Computed values

crystal	symmetry	functional	remark	result
MoVSe4	No. 187	vdW-DF-C09	-	magnetic moment 0.78 μB per formula unit
Sc2TiFe2Si3	No. 63	GGA-PBE	-	net magnetic moment 0.00 μB per formula unit
V5Mn2Zn3	No. 25	r2SCAN meta-GGA	the magnetic order is undecided	magnetic moment 0.45 μB/formula unit
MoFe2Ga4	No. 139	r2SCAN meta-GGA	-	net magnetic moment 5.38 μB/formula unit
UCoNi2B2	No. 65	r2SCAN meta-GGA	-	net moment per formula unit 3.83 μB
hexagonal CsMnF3	-	r2SCAN+rVV10	-	magnetic moment per formula unit 0.00 μB
FeCoAs4	No. 10	r2SCAN meta-GGA	the magnetic order is undecided	total spin moment 0.02 μB/formula unit
ZrNiSiAs	No. 129	r2SCAN meta-GGA	the magnetic order is undecided	net moment 0.42 μB/formula unit
HfSn6Te8	No. 148	r2SCAN+rVV10	-	M_tot per f.u. 0.00 μB
Li2ScGa	No. 225	r2SCAN meta-GGA	-	magnetic moment 0.00 μB/formula unit
SrBiO2I	No. 63	GGA-PBE	-	M_tot per f.u. 0.00 μB
W3Al	No. 123	r2SCAN meta-GGA	-	total spin moment 0.00 μB per formula unit
CaLa4Co2	No. 2	r2SCAN meta-GGA	-	total spin moment per formula unit 0.00 μB
TiCoNiGa	F-43m	AM05	-	total magnetic moment 0.00 μB per formula unit
Mn2STe	No. 26	r2SCAN meta-GGA	another spin order may be lower	magnetic moment 10.0 μB per formula unit
RuCo2NiSi2	P3m1	DFT-LDA	another spin order may be lower	net magnetic moment 0.54 μB/formula unit